Compound; Space group; Method; Result
Ra2SrOsO6; I4/m, no. 87; r²SCAN; "average Bader volume of Ra 26.8 Å³; average Bader volume of Sr 15.0 Å³; average Bader volume of Os 9.8 Å³; average Bader volume of O 13.9 Å³"
Y8CoGa3; P63mc, no. 186; r²SCAN; "average Bader volume of Y 19.4 Å³; average Bader volume of Co 34.8 Å³; average Bader volume of Ga 38.3 Å³"
Y6Sn2ON; Fm-3m, no. 225; r²SCAN; "average Bader volume of Y 17.3 Å³; average Bader volume of Sn 42.7 Å³; average Bader volume of O 13.2 Å³; average Bader volume of N 15.2 Å³"
Ba2SiS; Cmcm; r²SCAN+rVV10; "average Bader volume of Ba 29.7 Å³; average Bader volume of Si 33.7 Å³; average Bader volume of S 37.1 Å³"
GeAsSe; C2/m, no. 12; r²SCAN+rVV10; "average Bader volume of Ge 17.2 Å³; average Bader volume of As 27.2 Å³; average Bader volume of Se 30.3 Å³"
TlAgPSe3; P21/c, no. 14; r²SCAN+rVV10; "average Bader volume of Tl 30.5 Å³; average Bader volume of Ag 21.3 Å³; average Bader volume of P 14.8 Å³; average Bader volume of Se 29.0 Å³"
BeO; P63/m, no. 176; r²SCAN; "average Bader volume of Be 1.4 Å³; average Bader volume of O 14.7 Å³"
Ca5Ag2Ge; I4/mcm, no. 140; r²SCAN; "average Bader volume of Ca 17.3 Å³; average Bader volume of Ag 42.7 Å³; average Bader volume of Ge 56.7 Å³"
KTl2UCl8; P2/m, no. 10; r²SCAN+rVV10; "average Bader volume of K 22.6 Å³; average Bader volume of Tl 32.8 Å³; average Bader volume of U 17.4 Å³; average Bader volume of Cl 33.2 Å³"
YSc5Pd4; P4/mmm, no. 123; r²SCAN; "average Bader volume of Y 29.2 Å³; average Bader volume of Sc 13.4 Å³; average Bader volume of Pd 26.1 Å³"
Cs3Ag2MnCl8; P-3m1; r²SCAN+U+rVV10; "average Bader volume of Cs 37.9 Å³; average Bader volume of Ag 23.6 Å³; average Bader volume of Mn 10.2 Å³; average Bader volume of Cl 31.9 Å³"
CaMgPtGa; Cmc21, no. 36; r²SCAN; "average Bader volume of Ca 14.5 Å³; average Bader volume of Mg 8.1 Å³; average Bader volume of Pt 34.5 Å³; average Bader volume of Ga 25.3 Å³"